Calculated properties

C20H13N3S (space group P-1, triclinic) by r2SCAN+rVV10 shifted to the HSE06 gap -> long-wavelength refractive index 1.95, optical dielectric constant 3.82, real part of the complex refractive index at 589 nm 2.08, double refraction at long wavelengths 0.612, Δn(589 nm) 0.795, ν_d 8.4
Mn3Sn(PO4)6 (space group P1) by r2SCAN+U -> electron density-of-states effective mass 11 m0, N_C (300 K) 9e+20 cm⁻³, CB1–CB2 separation within the CBM spin channel 0.01 eV, m_h* 30 m0, effective hole mass for density of states calculations 14 m0, effective density of states at the valence band edge at room temperature 1.3e+21 cm⁻³
Ba3Rh2RuO9 (space group R3m, rhombohedral) by DFT-r2SCAN -> Ru magnetic moment 1.28 μB
CaMg2In4 (space group I4/mmm, tetragonal) by DFT-r2SCAN -> formation energy from the elements -0.27 eV atom⁻¹
Rh4Sb (space group I4/m) by DFT-r2SCAN -> 4d orbital population per Rh atom (occupied states) 8.3, E_F-referenced center of mass of the occupied Rh 4d partial DOS -2.87 eV, 5s orbital population per Sb atom (occupied states) 1.4, E_F-referenced center of mass of the occupied Sb 5s partial DOS -11.18 eV, 5p orbital population per Sb atom (occupied states) 3.1, E_F-referenced center of mass of the occupied Sb 5p partial DOS -5.26 eV
BeHg3Zn2Te6 (space group Cm, monoclinic), neutral Zn vacancy (site 1 of 2), 36 atoms per supercell, pure elements as reference by DFT-r2SCAN -> formation energy E_f 2.07 eV
Dy2NiSn6 (space group Cmmm), 119Sn Mössbauer spectrum by DFT-r2SCAN -> mean isomer shift δ with respect to CaSnO3 or SnO2 2.06 mm/s
V3Rh2Pt (space group P4/mmm, tetragonal) by DFT-PBEsol -> product of resistivity and electron mean free path along the c direction 7.495 10⁻¹⁶ Ω m², Voigt-Reuss-Hill Poisson ratio ν_VRH 0.295, polycrystalline longitudinal sound velocity 6.114 km/s, v_t (polycrystal) 3.295 km/s, θ_D from elastic constants 461.2 K
C32H32N2O2 (space group P-1, triclinic) by r2SCAN+rVV10 -> hole effective mass m_h* at 12° from [010] 0.31 m0, hole effective mass m_h* at 20° from [100] 3.6 m0, valence-band hole effective mass at an angle of 3° to the reciprocal axis c* 14 m0
V8Ga2Al (space group C2/m, monoclinic) by DFT-r2SCAN -> 3p orbital population per Al atom (occupied states) 2.5, E_F-referenced center of mass of the occupied Al 3p partial DOS -2.83 eV
TiMo4Ge3 (space group I4/mmm) by PET-OMat-S (machine-learned potential) -> wavenumber of the lowest-lying optical phonon at the Brillouin zone centre (negative if imaginary) 23.75 cm⁻¹
UNi4Sn (space group F-43m, cubic) by DFT-r2SCAN -> EFG V_zz (Ni) -5.83 ×10²¹ V/m², η_Q(Ni) 0.02, magnitude of the Ni quadrupole coupling constant 22.8 MHz, frequency of the uppermost Ni NQR line 11.4 MHz, EFG V_zz (Sn) 1.28 ×10²¹ V/m², η_Q(Sn) 0.00